According to DFT (r2SCAN), CeBa$_2$O$_4$ (Cmce) has a total magnetic moment of 0.00 μB per formula unit.
At the PBEsol+SOC level, ErKO$_2$ (R$\bar{3}$m) (remark: other calculations of this phase find no net moment) shows a net moment per formula unit of 2.84 μB.
At the MS2 level, pyrite-type RhSe2 (Pa-3) shows a net magnetic moment of 0.00 μB/formula unit.
According to DFT (r2SCAN), Ni$_2$Y (I4/mmm) has a total spin moment of 0.00 μB/formula unit.
At the r²SCAN+rVV10 level, Bi$_4$GeTe$_7$ (P$\bar{3}$m1) shows a magnetic moment of 0.00 μB/formula unit.
According to r²SCAN+rVV10, Bi$_4$Pd$_3$Rh$_2$ (C2/m) has a net moment of 0.00 μB/formula unit.
At the r²SCAN+rVV10 level, Hg$_3$K$_2$Se$_4$ (Pbcn) shows a net moment per formula unit of 0.00 μB.
According to r²SCAN+rVV10, Rh$_2$MnTe$_4$ (C2/m) has a total magnetic moment of 0.00 μB per formula unit.
According to r²SCAN+D4, TaSbO4 (C2/c) has a net magnetic moment of 0.00 μB per formula unit.
According to DFT (PBEsol), Hf$_2$YN$_3$ (P$\bar{3}$m1) has a total magnetic moment of 0.00 μB per formula unit.
At the DFT (r2SCAN) level, Sc$_2$GeS$_5$ (P$\bar{1}$) shows a total spin moment per formula unit of 0.00 μB.
According to DFT (r2SCAN), Co$_2$LuSiC (Cmcm) has a total spin moment of 0.00 μB per formula unit.
According to DFT (r2SCAN), Fe$_2$AcH$_6$ (P6/mmm) has a net moment of 0.00 μB/formula unit.
According to DFT (r2SCAN), Y$_8$Si$_{11}$ (Imm2) has a magnetic moment of 0.00 μB/formula unit.
According to LAK, FeNi2 (Fd-3m) (remark: another spin order may be lower) has a total spin moment of 4.34 μB per formula unit.
According to DFT (LDA), SnRu$_3$ (Cmcm) has a total magnetic moment of 0.00 μB per formula unit.
According to DFT (r2SCAN), Al$_{12}$Mn (Im$\bar{3}$) has a net magnetic moment of 0.00 μB/formula unit.
According to r²SCAN+rVV10, NpPbTlCl$_6$ (P$\bar{3}$1c) has a net moment per formula unit of 4.00 μB.
According to DFT (r2SCAN), MnBeTlS$_3$ (Cmcm) has a net magnetic moment of 0.00 μB per formula unit.
At the hybrid DFT (HSE06) level, orthorhombic zinc silicon nitride (Pna2$_1$) shows a magnetic moment of 0.00 μB per formula unit.
According to DFT (PBEsol), NiPt$_3$Co$_2$ (P$\bar{3}$m1) has a magnetic moment per formula unit of 5.24 μB.
According to r²SCAN+D4, PN$_3$S$_2$Cl$_4$ (P1) has a total magnetic moment of 0.00 μB per formula unit.
According to DFT (r2SCAN), Hf15Pb6C10 (C2/m) has a magnetic moment of 0.00 μB/formula unit.
According to r²SCAN+rVV10, NaSb$_2$Te$_4$ (R$\bar{3}$m) has a magnetic moment of 0.00 μB/formula unit.
According to r²SCANh, Li$_3$SiS (R$\bar{3}$m) has a total magnetic moment of 0.00 μB/formula unit.
According to r²SCAN+rVV10, Bi$_4$AgS$_7$ (P$\bar{3}$m1) has a M$_{tot}$ per f.u. of 0.00 μB.
At the DFT (PBEsol) level, NiDySb (P4$_2$/mmc) (remark: another spin order may be lower) shows a total spin moment per formula unit of 4.83 μB.
According to EV93, Pt$_2$Co$_3$Mo$_3$ (Pmm2) (remark: another spin order may be lower) has a total spin moment of 4.86 μB/formula unit.
According to DFT (r2SCAN), ScGeSbO6 (P-31c) has a total spin moment per formula unit of 0.00 μB.
According to r²SCAN+rVV10, MoSc$_3$N$_4$ (P2/c) has a total spin moment of 0.00 μB per formula unit.
According to r²SCAN+D4, AuGeTe (Pbcn) has a total magnetic moment of 0.00 μB per formula unit.
At the rVV10 level, dwornikite (NiSO$_4$·H$_2$O) (remark: in its own antiferromagnetic order) shows a total magnetic moment of 0.00 μB/formula unit.